First-principles data

According to BEEF-vdW, a (010) slab of CdZn<sub>2</sub>O<sub>3</sub> in Cc, no. 9 (10.1 Å film) (remark: doubtful: it includes the strain energy of another functional's geometry) has a surface formation energy of 0.91 J m⁻².